Computed values

[revTPSS] tetragonal Sc2TiPt3 (P4/mmm, #123): volume of the unit cell = 101.2 Å³, number of atoms in the cell = 6, volume per atom = 16.87 Å³
[r2SCAN] tetragonal Ta6WPd (I4/mmm, #139): volume of the unit cell = 276.8 Å³, number of atoms in the cell = 16
[HSEsol] Hf(CN2)2 (Pbcn): volume of the unit cell (Z = 4) = 454.7 Å³, volume per atom = 16.24 Å³
[MACE-MPA-0 (machine-learned potential)] hexagonal Ni2Si: volume of the unit cell = 65.86 Å³, number of atoms in the cell = 6
[PBEsol] monoclinic SnGe (Cm, #8): volume of the unit cell = 571.8 Å³, number of formula units Z = 10, volume per atom = 28.59 Å³
[PBEsol] tetragonal CaPt2Ga2 (I4/mmm, #139): volume of the unit cell = 187.1 Å³, number of formula units Z = 2
[r2SCAN] monoclinic Fe2Pd4Cu3 (C2/m, #12): volume of the unit cell = 239.2 Å³, number of atoms in the cell = 18
[PBE] orthorhombic La11Ni4Hg9 (Cmmm, #65): volume of the unit cell = 1281 Å³, number of atoms in the cell = 48, volume per atom = 26.68 Å³